Simulation summary

cubic InAs(110)/cubic CdS(110) by r²SCAN+rVV10 with dielectric-dependent hybrid r²SCAN band edges (remark: this method missed its lab check) -> conduction offset (film less substrate) -0.66 eV
hexagonal KLiO4S by r2SCAN -> vibrational free energy (50 K) 84 meV/atom, vibrational free energy (100 K) 82 meV/atom, vibrational free energy (200 K) 70 meV/atom, vibrational free energy (298 K) 51 meV/atom, vibrational free energy (600 K) -38 meV/atom, vibrational free energy (1000 K) -208 meV/atom
monoclinic P2SbSe6Tl (P21, No. 4), selenium vacancy (V_Se), site 2a at 0.09 0.7 0.23, in the growth that favours it most by r²SCAN+rVV10 with HSE06 band edges (remark: further charges may be stable) -> formation energy with Fermi level in mid gap 0.58 eV
tetragonal Ge6La2Mn6Sr (I4/mmm, No. 139) by r2SCAN -> states at the Fermi level per eV per atom of its element (Sr 4d) 0.22, states at the Fermi level per eV per atom of its element (La 5d) 0.51, states at the Fermi level per eV per atom of its element (La 4f) 0.096, states at the Fermi level per eV per atom of its element (Mn 3d) 0.50, states at the Fermi level per eV per atom of its element (Ge 4s) 0.028, states at the Fermi level per eV per atom of its element (Ge 4p) 0.23
orthorhombic AgPtSc (Cmcm, No. 63) by r2SCAN -> states at Fermi level with spin-orbit coupling 0.42 per eV per atom
monoclinic Ba3Sn2Zn4 (C2/m, No. 12) by r2SCAN -> shear modulus 20.9 GPa, Young's modulus 52.6 GPa, Poisson ratio 0.26, density 5.47 g/cm³, hydrostatic bulk modulus 35.8 GPa, universal anisotropy index 0.68
monoclinic Cl3H9N3Rh (P21/m, No. 11) by r²SCAN+rVV10 -> electron effective mass 2.70 electron masses
monoclinic Bi2InTi8 (C2/m, No. 12) by r2SCAN -> resistivity times mean free path along worst axis 165 ×10⁻¹⁶ Ω m²
Zn5TeSe4 (I-4m2) by r²SCAN+rVV10 -> formation energy -0.75 eV per atom
TiO2-terminated SrTiO3(001)–Ta(110) interface by r²SCAN+rVV10 with HSE06 band edges -> electron barrier 0.07 eV
monoclinic In4Se7Sn (Pc, No. 7) by r²SCAN+rVV10 -> energy above hull 22 meV/atom, cohesive energy 3.37 eV/atom, density 5.05 g/cm³, formation energy with spin-orbit coupling -0.617 eV/atom
triclinic O8P2SnSrZn (P-1, No. 2) by r²SCAN shifted to the HSE06 gap -> refractive index at long wavelengths 1.76, electronic permittivity 3.11, refractive index at 589 nm 1.80, birefringence at long wavelengths 0.045, birefringence at 589 nm 0.055, Abbe number 30
La2In5Ga (Amm2) by r2SCAN -> states at the Fermi level 0.34 per eV per atom
K2Te (Fm-3m), +4.5% uniaxial strain along [001] by HSE06 -> computed band gap 2.80 eV
cubic LaP(100)/cubic TiCoSb(100) by r²SCAN+rVV10 with HSE06 band edges -> valence offset (film less substrate) 0.34 eV, conduction offset (film less substrate) -0.98 eV
tetragonal CaCr2P2 (I4/mmm, No. 139) by r2SCAN -> shear modulus 36.2 GPa, Young's modulus 91.6 GPa, Poisson ratio 0.27, density 3.95 g/cm³, hydrostatic bulk modulus 63.7 GPa, universal anisotropy index 0.47
tetragonal AuH3K (I4/mmm, No. 139) by PBEsol -> volume 13.4 Å³ per atom
cubic Co4GaNb (F-43m, No. 216) by PET-OMat-S (machine-learned potential) -> shear modulus (Hill average) 60.95 GPa, Young's modulus (Hill average) 165.8 GPa, elastic constant C11 258.4 GPa, elastic constant C12 167.1 GPa, elastic constant C44 73.93 GPa, Poisson's ratio (Hill average) 0.360
tetragonal B2BaRh2 (I4/mmm, No. 139) by r2SCAN -> plasma frequency 3.12 eV, rms Fermi velocity 5.39 ×10⁵ m/s, resistivity times mean free path 28.7 ×10⁻¹⁶ Ω m², lowest plasma frequency 2.39 eV, highest plasma frequency 3.43 eV, resistivity times mean free path along best axis 24.2 ×10⁻¹⁶ Ω m²
tetragonal F7K2RbZn2 (I4/mmm, No. 139) by r2SCAN -> mean on site force constant (Rb) 63 N/m, mean on site force constant (K) 44 N/m, mean on site force constant (Zn) 174 N/m, mean on site force constant (F) 80 N/m
orthorhombic AsNbNi (Pnma, No. 62), CB electrons by HSE06 with spin–orbit coupling -> Seebeck coefficient at 300 K (doping 1e+18 per cm³) 12 μV/K, Seebeck coefficient at 300 K (doping 1e+19 per cm³) 11 μV/K, Seebeck coefficient at 300 K (doping 1e+20 per cm³) 5 μV/K, Seebeck coefficient at 300 K (doping 1e+21 per cm³) -40 μV/K
cubic HfInIrRu(111) slab (F-43m, No. 216) by r2SCAN -> surface energy 2.57 J/m²
tetragonal As4Ca2NbNi3 (P-4m2, No. 115) by r2SCAN -> mean interband ε2 from 800 to 2500 nm 18
SrNiIr (Imma) by r2SCAN -> site moments (Ni) 0.30 μB, site moments (Ir) 0.08 μB
rhombohedral Cd2Hg2Se5Zn (R3m, No. 160), +2.4% biaxial strain in the (10-10) plane by PBEsol (remark: without LO-TO splitting) -> highest zone-center phonon 207 cm⁻¹
Y4GaN3 (P63/mmc) by HSE06 -> computed band gap 0.00 eV
tetragonal Au4Mg2Ni (I4/mmm, No. 139) by r2SCAN -> plasma frequency 4.09 eV, rms Fermi velocity 5.75 ×10⁵ m/s, resistivity times mean free path 20.0 ×10⁻¹⁶ Ω m², lowest plasma frequency 3.42 eV, highest plasma frequency 4.38 eV, resistivity times mean free path along best axis 19.8 ×10⁻¹⁶ Ω m²
triclinic Hf3O12Sc4 (P1, No. 1) by r²SCAN shifted to the HSE06 gap -> refractive index at long wavelengths 2.03, electronic permittivity 4.12, refractive index at 589 nm 2.06, birefringence at long wavelengths 0.026, birefringence at 589 nm 0.028, Abbe number 45
tetragonal Ca3O4Zn (P4/mmm, No. 123) by an independent-particle absorption spectrum (r²SCAN+rVV10, shifted to HSE06's gap) -> long-wave birefringence by independent particles 0.002, spread of the onset of absorption between polarisations 0.02 eV, long-wave refractive index by independent particles 1.91, electronic permittivity by independent particles 3.66, computed height of the onset of absorption above the band gap 0.33 eV
cubic InMo4S8 (F-43m, No. 216) by r2SCAN -> quadrupole coupling size (Mo) 1.44 MHz, highest NQR line (Mo) 0.408 MHz
tetragonal ordered Ta0.875Nb0.125 (I4/mmm, No. 139) by r2SCAN -> mean Bader charge (Ta) -0.03 e, mean Bader charge (Nb) 0.18 e
triclinic Bi17O33W3 (P1, No. 1) by r²SCAN+U -> magnetisation 0.014 T